- Sc₄Hf₈Ta₄C₁₅ [P2/c, No. 13], dilute limit of O doping: r²SCAN solution energy of O on the C site -7.26 eV, enthalpy of solution of O substituting for C at the solubility limit -0.52 eV, relaxation volume of O on the C site -4.8 Å3